{"compound": "trigonal YAl3C3", "space_group": "#162", "method": "r2SCAN", "magnetic moment per formula unit [μB]": 0.00}
{"compound": "cubic VFeCoGe", "space_group": "#216", "method": "PBE", "magnetic moment per formula unit [μB]": 1.97}
{"compound": "tetragonal LaNi2P2", "space_group": "#139", "method": "r2SCAN", "magnetic moment per formula unit [μB]": 0.00}
{"compound": "trigonal RbFe(SO4)2", "space_group": "#147", "method": "r2SCAN", "magnetic moment per formula unit [μB]": 0.00}
{"compound": "cubic SrRuO3", "space_group": "Pm-3m", "method": "r2SCAN", "magnetic moment per formula unit [μB]": 2.08}
{"compound": "orthorhombic YTh2H6", "space_group": "#71", "method": "PBEsol", "magnetic moment per formula unit [μB]": 0.00}
{"compound": "orthorhombic SrMg4Zn", "space_group": "#63", "method": "r2SCAN", "magnetic moment per formula unit [μB]": 0.00}
{"compound": "orthorhombic CuAlSnS4", "space_group": "#74", "method": "r²SCAN+rVV10", "magnetic moment per formula unit [μB]": 0.00}
{"compound": "orthorhombic Li3AlGeO5", "space_group": "#33", "method": "r²SCANh", "magnetic moment per formula unit [μB]": 0.00}
{"compound": "ZrNi4B2", "space_group": "P42/mnm", "method": "r2SCAN", "magnetic moment per formula unit [μB]": 0.00}
{"compound": "orthorhombic NdNi2SbO6", "space_group": "#19", "method": "r²SCAN+U+rVV10", "remark": "4f moments left out", "magnetic moment per formula unit [μB]": 0.00}
{"compound": "tetragonal Ta2Mn3Al", "space_group": "#123", "method": "PBEsol", "remark": "another spin order may be lower", "magnetic moment per formula unit [μB]": 1.67}
{"compound": "triclinic LuSc5IrO12", "space_group": "#1", "method": "mBEEF", "remark": "another spin order may be lower", "magnetic moment per formula unit [μB]": 3.00}
{"compound": "hexagonal Er2Re3Co", "space_group": "#194", "method": "r2SCAN", "remark": "4f moments left out", "magnetic moment per formula unit [μB]": 0.00}
{"compound": "Na4BeN2", "space_group": "R-3m", "method": "r2SCAN", "magnetic moment per formula unit [μB]": 0.00}
{"compound": "cubic MgB12", "space_group": "#225", "method": "r²SCAN+rVV10", "magnetic moment per formula unit [μB]": 0.00}
{"compound": "rhombohedral CrGeS3", "space_group": "#148", "method": "r²SCAN+rVV10", "magnetic moment per formula unit [μB]": 0.00}
{"compound": "CsAlTiO4", "space_group": "Pna21", "method": "r2SCAN", "magnetic moment per formula unit [μB]": 0.00}
{"compound": "rhombohedral NiCoO3", "space_group": "#161", "method": "r²SCAN+U+rVV10", "magnetic moment per formula unit [μB]": 1.0}
{"compound": "orthorhombic CuMgPu2O8", "space_group": "#65", "method": "r²SCAN+U", "magnetic moment per formula unit [μB]": 0.00}
{"compound": "Cs2SrTa2O7", "space_group": "I4/mmm", "method": "r2SCAN", "magnetic moment per formula unit [μB]": 0.00}
{"compound": "cubic RaBr2", "space_group": "#225", "method": "r2SCAN", "magnetic moment per formula unit [μB]": 0.00}
{"compound": "monoclinic Ba2Cu2UTe5", "space_group": "#12", "method": "r²SCAN+rVV10", "magnetic moment per formula unit [μB]": 0.00}
{"compound": "monoclinic CrV2I6", "space_group": "#12", "method": "r²SCAN+U+rVV10", "remark": "the magnetic order is undecided", "magnetic moment per formula unit [μB]": 10.00}
{"compound": "orthorhombic W2MoTe6", "space_group": "#63", "method": "r²SCAN+rVV10", "magnetic moment per formula unit [μB]": 0.00}
{"compound": "monoclinic Sc2CoGeSi", "space_group": "#12", "method": "PBEsol", "magnetic moment per formula unit [μB]": 0.00}
{"compound": "tetragonal BaLaO", "space_group": "#129", "method": "PBEsol", "magnetic moment per formula unit [μB]": 0.00}
{"compound": "orthorhombic Li4TlCrO4", "space_group": "#42", "method": "PBE+U", "remark": "another spin order may be lower", "magnetic moment per formula unit [μB]": 3.0}
{"compound": "NaLi2Bi", "space_group": "Fm-3m", "method": "HSE06", "magnetic moment per formula unit [μB]": 0.00}
{"compound": "trigonal ScZr3Zn8", "space_group": "#156", "method": "r2SCAN", "magnetic moment per formula unit [μB]": 4.58}
{"compound": "rhombohedral GaGeTe", "space_group": "#166", "method": "HSE06+D3", "magnetic moment per formula unit [μB]": 0.00}
{"compound": "monoclinic Li4TiIrO6", "space_group": "#5", "method": "r2SCAN", "magnetic moment per formula unit [μB]": 1.00}